Q: What does PET-MAD, harmonic, on a structure that the potential relaxed and DFT didn't give for orthorhombic Ba2PF in Pnma?
A: The ratio of the lowest phonon gap's upper edge to its lower (1 if there is no gap) by a learned potential is 1, the zero-point energy by a learned potential is 25.3 meV per atom and the vibrational entropy at 298 K by a learned potential is 158.8 J/(mol K).

Task: estimate the DFT (r2SCAN) result for triclinic Ti4Nb2Mo in P-1.
Answer: energy above hull 44 meV/atom, cohesive energy 5.32 eV/atom, states at Fermi level 1.17 per eV per atom, unenhanced Sommerfeld coefficient 19.39 mJ/(mol K²) and density 6.57 g/cm³

Task: estimate the DFT (r2SCAN) result for trigonal Ti2Ni3Zn in P-3m1.
Answer: energy above hull 28 meV/atom, cohesive energy 4.52 eV/atom, states at Fermi level 0.76 per eV per atom, unenhanced Sommerfeld coefficient 10.74 mJ/(mol K²) and density 7.35 g/cm³

Q: What does DFT (r2SCAN) give for orthorhombic BaTiOF4 in Pbcm?
A: The isochoric heat capacity (50 K) is 34.3 J/(mol K), the isochoric heat capacity (100 K) is 74.9 J/(mol K), the isochoric heat capacity (200 K) is 123.2 J/(mol K), the isochoric heat capacity (298 K) is 144.9 J/(mol K), the isochoric heat capacity (600 K) is 165.9 J/(mol K) and the isochoric heat capacity (1000 K) is 171.5 J/(mol K).

Task: estimate the PBEsol+DMFT result for Nb2TiO6 in C2/c.
Answer: electronic heat capacity coefficient γ 3.438 mJ/(mol K²)

Task: estimate the PBEsol+DMFT result for tetragonal PdNiInSn in P4mm.
Answer: electronic heat capacity coefficient γ 4.496 mJ/(mol K²)

Task: estimate the PBEsol+DMFT result for La6FeCoC8 in P-1.
Answer: electronic heat capacity coefficient γ 28.88 mJ/(mol K²)

Q: What does DFT (r2SCAN) give for marcasite-type osmium diantimonide (OsSb2)?
A: The vibrational entropy (50 K) is 8.7 J/(mol K), the vibrational entropy (100 K) is 33.6 J/(mol K), the vibrational entropy (200 K) is 75.0 J/(mol K), the vibrational entropy (298 K) is 102.6 J/(mol K), the vibrational entropy (600 K) is 153.6 J/(mol K) and the vibrational entropy (1000 K) is 191.4 J/(mol K).

Q: What does PBEsol+DMFT give for rhombohedral Ni2Ag3 in R-3m (in the Pt2Ag3 lattice)?
A: The electronic heat capacity coefficient γ is 46.365 mJ/(mol K²).

Q: What does DFT (r2SCAN) give for ZrPtP metallic glass (atomic ratio Zr:Pt:P = 50:35:15) (remark: a learned potential made the glass)?
A: The vibrational entropy at 300 K is 4.49 k_B per atom and the zero-point energy is 28.5 meV/atom.

Q: What does DFT (r2SCAN) give for double perovskite NaCa2IO6?
A: The vibrational entropy (50 K) is 11 J/(mol K), the vibrational entropy (100 K) is 46 J/(mol K), the vibrational entropy (200 K) is 125 J/(mol K), the vibrational entropy (298 K) is 194 J/(mol K), the vibrational entropy (600 K) is 344 J/(mol K) and the vibrational entropy (1000 K) is 465 J/(mol K).

Q: What does r2SCAN+rVV10 give for monoclinic LiAg2NpCl8 in P2/m?
A: The energy above hull is 27 meV/atom, the cohesive energy is 3.46 eV/atom, the states at Fermi level is 0.10 per eV per atom, the unenhanced Sommerfeld coefficient is 2.9 mJ/(mol K²), the density is 4.21 g/cm³ and the formation energy with spin-orbit coupling is -1.489 eV/atom.

Task: estimate the PET-MAD, harmonic, on a structure that the potential relaxed and DFT didn't result for monoclinic YPSe3 in P21/c.
Answer: ratio of the lowest phonon gap's upper edge to its lower (1 if there is no gap) by a learned potential 1.58, zero-point energy by a learned potential 30.8 meV per atom and vibrational entropy at 298 K by a learned potential 179.5 J/(mol K)

Q: What does DFT (r2SCAN) give for orthorhombic BaPd in Pnma?
A: The energy above hull is 23 meV/atom, the cohesive energy is 3.63 eV/atom, the states at Fermi level is 0.16 per eV per atom, the unenhanced Sommerfeld coefficient is 0.74 mJ/(mol K²) and the density is 6.62 g/cm³.

Q: What does PBEsol+DMFT give for trigonal Co2Ni2Cu in P-3m1?
A: The electronic heat capacity coefficient γ is 56.15 mJ/(mol K²).

Task: estimate the PBEsol+DMFT result for NiAs-type titanium arsenide (TiAs) (at a pressure of 6 GPa).
Answer: electronic heat capacity coefficient γ 4.724 mJ/(mol K²)